DFT results

crystal, theory, remark, density of the dielectric [g cm⁻³], ion-clamped dielectric constant of the insulator
InAs channel with an amorphous Si0.8Ta0.2O2.1 dielectric, DFT-r2SCAN, a learned potential made the glass; this method failed its lab check, 3.264, 2.460
GaN channel with an amorphous La0.9Al0.1O1.5 dielectric, DFT-r2SCAN, a learned potential made the glass, 5.835, 4.055
4H-SiC channel with an amorphous Zn0.7La0.3O0.84N0.21 dielectric, DFT-r2SCAN, a learned potential made the glass, 5.596, 4.440
GaN channel with an amorphous Ti0.6Zn0.4O1.37N0.15 dielectric, DFT-r2SCAN, a learned potential made the glass, 4.077, 4.718
amorphous Dy0.7Hf0.3O1.65 on monolayer MoS2, DFT-r2SCAN, a learned potential made the glass; this method failed its lab check, 8.387, 3.843
4H-SiC channel with an amorphous La0.6Hf0.4O1.46N0.16 dielectric, DFT-r2SCAN, a learned potential made the glass, 7.251, 4.419
amorphous Sc0.6Ga0.4O1.5 on monolayer WSe2, DFT-r2SCAN, a learned potential made the glass; this method failed its lab check, 4.080, 3.762
amorphous Hf0.8Sr0.2O1.8 on GaN, DFT-r2SCAN, a learned potential made the glass, 7.828, 3.767
4H-SiC channel with an amorphous Si0.8In0.2O1.9 dielectric, DFT-r2SCAN, a learned potential made the glass, 2.867, 2.352